First-principles data

Task: estimate the r2SCAN+rVV10 result for NiAs-type magnesium sulphide (P63/mmc).
Answer: unit-cell volume 70.20 Å³, number of formula units Z 2 and volume per atom 17.55 Å³

Task: estimate the DFT-r2SCAN result for CuTa2O6 (Cmmm).
Answer: unit-cell volume 415.5 Å³ and number of formula units Z 4

Q: What does HISS give for InAl3As2SbP (Pm)?
A: The volume of the conventional unit cell is 198.0 Å³, the number of formula units Z is 1 and the volume per atom is 24.75 Å³.

Q: What does DFT-r2SCAN give for CuBe3AlO5 (R3m)?
A: The unit cell volume (hexagonal axes) is 240.0 Å³, the number of atoms in the cell is 30 and the volume per atom is 8.000 Å³.

Q: What does DFT (LDA) give for FeB-type titanium monosilicide (Pnma)?
A: The volume of the conventional unit cell is 113.7 Å³, the number of atoms in the cell is 8 and the volume per atom is 14.21 Å³.

Task: estimate the PET-OMat-S (machine-learned potential) result for Sr2ZnPAs (Cmc21).
Answer: conventional cell volume 534.4 Å³ and number of atoms in the cell 20

Q: What does MACE-MPA-0 (machine-learned potential) give for HfTi2 (C2/m)?
A: The unit-cell volume (12 atoms) is 225.9 Å³ and the volume per atom is 18.82 Å³.

Q: What does SevenNet-l3i5 (machine-learned potential) give for Hf3CoNiSi3 (Cmc21)?
A: The unit cell volume (Z = 4) is 488.1 Å³.

Task: estimate the DFT (LDA) result for TaSiC2 (P63mc).
Answer: volume of the unit cell (Z = 2) 95.50 Å³ and volume per atom 11.94 Å³

Q: What does DFT-r2SCAN give for Mg5Al6O14 (P-1)?
A: The volume of the unit cell (50 atoms) is 469.0 Å³.

Task: estimate the DFT-PBEsol result for ordered Sn0.5Si0.5O2 (P2/c).
Answer: unit-cell volume 116.5 Å³ and number of atoms in the cell 12

Q: What does GFN1-xTB (tight binding) give for gray tin (tin)?
A: The cell volume is 275.5 Å³ and the number of atoms in the cell is 8.